DFT results

r2SCAN gives α-FeP4 [P21/c] a m* of holes at 21° from the c-axis of 0.73 m_e, a m*h,b of 1.6 m_e and a mh at 21° to the (100) plane normal of 2.8 m_e.
r2SCAN gives orthorhombic lithium gallium aluminum oxide Li₂GaAlO₄ [No. 31] a hole effective mass along the a axis of 1.2 m_e and a hole eff. mass (c direction) of 7.0 m_e.
r2SCAN+rVV10 gives monoclinic C₄H₈N₆ [No. 14] a m*h,b of 2.9 m_e, a mh at 2° to the (100) plane normal of 12 m_e and a m* of holes at 2° from the c-axis of 22 m_e.
r2SCAN gives monoclinic NaCu(SO₄)₂ [No. 12] a m*h,b of 1.7 m_e, an effective mass of holes in a direction inclined at 3° to [10−1] of 2.3 m_e and an effective mass of holes in a direction inclined at 3° to [101] of 12 m_e.